First-principles data

## Sc₇AlN₈ in Cmmm
DFT (PBEsol) results
cell volume: 346.5 Å³
number of formula units Z: 2